compound	symmetry	case	method	remark	result
Nd(IO3)3	P2_1/c, No. 14	Cl substitutional on O (Cl_O), site 4e at 0.33 0.59 0.88	DFT-HSE06	further charges may be stable; 4f levels left out	(+1/-1) thermodynamic transition level above the valence band edge 2.49 eV; (+1/-1) thermodynamic transition level below the conduction band edge 2.42 eV
Hf2N2S	Immm, No. 71	native S interstitial (S_i)	r2SCAN with HSE06 band edges	further charges may be stable	(0/-2) thermodynamic transition level above the valence band edge 1.98 eV; (0/-2) thermodynamic transition level below the conduction band edge 1.22 eV
foordite SnNb2O6	-	O vacancy (V_O), site 8f at 0.07 0.08 0.59	r2SCAN with HSE06 band edges	further charges may be stable	(+2/0) thermodynamic transition level above the valence band edge 1.76 eV
cassiterite (SnO2)	-	F substitutional on O adjacent to a N substitutional on O (F_O–N_O)	DFT-r2SCAN	-	(+1/0) thermodynamic transition level above the valence band edge 1.07 eV
Ca5SeS4	C2/m	interstitial H	DD-RSH-CAM	-	(+1/-1) thermodynamic transition level above the valence band edge 2.51 eV; (+1/-1) thermodynamic transition level below the conduction band edge 1.48 eV
Al8SbAs7	F-43m, No. 216	Mg substitutional on Al (Mg_Al), site 16e at 0.13 0.13 0.13	r2SCAN with HSE06 band edges	further charges may be stable	acceptor ionization energy (0/-1) 0.46 eV; (0/-1) thermodynamic transition level below the conduction band edge 1.19 eV
K2SrP4O12	I-4, No. 82	native K interstitial (K_i)	DFT-HSE06	further charges may be stable	(+1/0) thermodynamic transition level above the valence band edge 6.92 eV; donor ionization energy (+1/0) 0.73 eV
SrMg2S3	P-3m1	Li on Sr's site	DD-RSH-CAM	-	(+1/-1) thermodynamic transition level above the valence band edge 1.09 eV; (+1/-1) thermodynamic transition level below the conduction band edge 3.10 eV